First-principles data

With r²SCAN, we obtain for SrLa4Al4TiO15 [Cmmm] a static dielectric constant of 36.9. In the lab, Sr0.2La0.8Ti0.2Al0.8O3 (alloy) shows a static permittivity of 26.7 (at microwave frequencies).
Calculations on NaYSiO4 (sodium yttrium orthosilicate) [Pnma] with r²SCAN yield a static dielectric constant of 7.8.